Simulation summary

r²SCAN+rVV10 gives Tl2MgSnTe4 in I-42m a volumetric mass density of 6.76 g/cm3 and an atomisation energy per atom of 3.01 eV per atom.
DFT (r2SCAN) gives AuGaCl4 in P-42c a theoretical band gap of 2.4 eV.
DFT (PBE) predicts that YAuSn in P6_3mc (on the lattice of YAuGe) has a DOS within ~0.2 eV of E_F of 0.155 states/eV per atom.
DFT (r2SCAN) predicts that ordered Ga0.2Al0.8SbO4 in Cmmm has an average volume per atom of 10 Å³/atom.
DFT (r2SCAN) gives V2Mo2Os in R-3m a volumetric mass density of 11.29 g/cm3, an atomisation energy per atom of 5.99 eV per atom and a DOS at E_F of 0.575 per eV per atom.
DFT (PBEsol) predicts that NbWCN in P3m1 has a DOS within ~0.2 eV of E_F of 0.139 states/eV per atom, an intraband plasma frequency ω_p (isotropic average) of 2.087 eV, a ħω_p,ab of 2.251 eV, an unscreened plasma frequency along c of 1.712 eV, a ⟨ρλ⟩ (orientational average) of 41.66 10⁻¹⁶ Ω m² and an ab-plane ρ × λ of 37.13 10⁻¹⁶ Ω m².
r²SCAN+rVV10 gives Rb2NaAu3Bi2 in P2_1/m a bulk modulus K of 22 GPa.
DFT (r2SCAN) gives Ba5Ac2Nb16O40 in Pm (wavelength: 555, thickness: 200) a smallest principal plasma frequency ħω_p of 0.77 eV, a ratio of the second-largest to the largest principal plasma energy of 0.33, an energy width ΔE of the transparent range above the lowest plasmon resonance of 0.00 eV, an optical reflectance for 555 nm light of 13 %, a plasmonic FOM (−Re ε/Im ε) at 555 nm of 0.00 and a L* of 45.
DD-RSH-CAM with spin-orbit coupling gives alpha-BiB3O6 a theoretical DD-RSH-CAM minimum direct gap minus fundamental gap of 0.17 eV.
r²SCAN+rVV10 predicts that CsInSe2 in I4/mcm has a ΔH_f of -1.1 eV per atom.
DFT (LDA) predicts that a two-dimensional crystal of ordered Mg0.5Cd0.5Cl2 in C2/m (2 layers) (remark: doubtful: the cell isn't fully relaxed) has a cleavage energy of 0.2 J m⁻².
DFT (LDA) predicts that ordered Cs0.25Rb0.75F in Pm-3m has an average volume per atom of 22 Å³/atom.
RPBE gives TaTiAl6 in P-6m2 a DOS within ~0.2 eV of E_F of 0.599 states/eV per atom.
r²SCAN+rVV10 predicts that TlPF6 in R-3m has a volumetric mass density of 5.14 g/cm3, an E_hull (compound itself excluded from the hull) of 5 meV atom⁻¹ and an atomisation energy per atom of 4.13 eV per atom. Experiment gives TlPF6 (phase not stated) a density of 4.6 g/cm³ (298 K).
DFT (r2SCAN) gives Cs2Mg4Cd13 in R3m a volumetric mass density of 6.22 g/cm3, an E_hull (compound itself excluded from the hull) of 44 meV atom⁻¹, an atomisation energy per atom of 1.22 eV per atom and a DOS at E_F of 0.39 per eV per atom.
r²SCAN+rVV10 gives ordered BaMg1.5Cd0.5As2 in C222 a volumetric mass density of 4.92 g/cm3, an E_hull (compound itself excluded from the hull) of 36 meV atom⁻¹ and an atomisation energy per atom of 3.38 eV per atom.